Simulation summary

AlPtZr2 (No. 38) / r²SCAN / interband ε2 (0.5 eV) 40 / interband ε2 (0.75 eV) 39 / interband ε2 (1 eV) 41 / interband ε2 (1.25 eV) 27 / interband ε2 (1.5 eV) 27 / interband ε2 (2 eV) 17